Simulation summary

CaAsP2 (space group #2)
functional: derived from HSE06, and from the study of doping limits (r2SCAN, against HSE06's band edges)
separation of the n-type and p-type Fermi-level pinning energies: 2.07 eV